crystal, space group, case, theory, electronic specific heat coefficient Cel/T [mJ/(mol K²)], expt.
NiAs-type niobium monosulfide (NbS), No. 194, -, PBEsol+DMFT, 3.654, -
LaCo2Ge2, No. 139, -, PBEsol+DMFT, 12.680, -
hcp titanium (Ti), -, (11-20) plane strained biaxially by +0.5%, PBEsol+DMFT, 2.722, unstrained Ti (P63/mmc): Sommerfeld coefficient 3.383 mJ/(mol K²) (low-temperature heat capacity)
MoMnAs, No. 215, -, PBEsol+DMFT, 2.463, -
BaPd2SnSb, P21/m, "(010) surface, 9.3 Å film", PBEsol+DMFT, 9.790, -
Ti3CrN4, No. 65, -, PBEsol+DMFT, 24.528, -
Nb2CoNi3, P63/mmc, -, PBEsol+DMFT, 27.996, -
ZrMn2, Fd-3m, -, PBEsol+DMFT, 40.38, -